C2Li2NaO6 (P-1) / r2SCAN / cell volume (11 atoms) 121.0 Å³
FeGaO6Sb2 (R3) / PBE / volume of the unit cell (hexagonal axes) 401.4 Å³ / number of formula units Z 3
AgBi4Li3O8Se4Zr2 (C222) / PBEsol / conventional cell volume 683.8 Å³ / number of atoms in the cell 44
YAl3O6 (Pc) / r2SCAN / volume of the conventional unit cell (20 atoms) 188.6 Å³
ordered Mg0.5Cd0.5In2O4 (F-43m) / LDA / unit cell volume 739.7 Å³ / number of atoms in the cell 56
BC8 elemental silicon / PBEsol / volume of the unit cell (16 atoms) 290.8 Å³ / volume per atom 18.18 Å³
B2GeHgO6 (R-3) / r2SCAN / unit-cell volume (hexagonal axes) 301.2 Å³ / number of atoms in the cell 30 / volume per atom 10.04 Å³
GeScTe3 (R-3) / r2SCAN+rVV10 / volume of the conventional unit cell (hexagonal axes, Z = 6) 930.6 Å³
BiGaSeTe (Cm) / r2SCAN / cell volume V 697.3 Å³ / number of formula units Z 6
Fe2Ni3Pt2 (I4/mmm) / PBE / volume of the unit cell 178.2 Å³ / number of atoms in the cell 14 / volume per atom 12.73 Å³
ClKO2S (P2_1) / r2SCAN / unit-cell volume 231.2 Å³ / number of atoms in the cell 10
CuGaGe (P4/nmm) / r2SCAN / volume of the conventional unit cell (6 atoms) 98.11 Å³ / volume per atom 16.35 Å³
CuInPd2 (Fm-3m) / PET-OMAD-S (machine-learned potential) / unit cell volume (16 atoms) 240.0 Å³
Co3Mo2Al (P4/mmm) / MACE-MPA-0 (machine-learned potential) / unit-cell volume 74.72 Å³ / number of atoms in the cell 6 / volume per atom 12.45 Å³
Ni3Sn-type MoRh3 / PBE / volume of the unit cell (Z = 2) 114.3 Å³
CuNdSn (P6_3mc) / r2SCAN / unit-cell volume (Z = 2) 139.4 Å³
Bi2LaMgNi2 (P-3m1) / PBEsol / conventional cell volume (6 atoms) 125.8 Å³
CaTe2O5 (P21/c) / HSE06 / unit cell volume 559.7 Å³ / number of atoms in the cell 32
AlN2Sc (R-3m) / PW91 / unit cell volume (hexagonal axes) 119.3 Å³ / number of formula units Z 3
copper aluminum telluride (CuAlTe2) (P-4m2) / PBEsol / unit cell volume (4 atoms) 107.3 Å³ / volume per atom 26.82 Å³
B3 beryllium selenide / LDA / unit cell volume 132.1 Å³ / number of formula units Z 4
Re2W3 (R-3m) / SevenNet-l3i5 (machine-learned potential) / unit cell volume (hexagonal axes, Z = 3) 235.6 Å³
Pd2CuAl3 (P4/mmm) / r2SCAN / volume of the unit cell 82.72 Å³ / number of atoms in the cell 6
MgN2Sc2Y4Zn (I4/mmm) / PBEsol / volume of the conventional unit cell 403.9 Å³ / number of formula units Z 2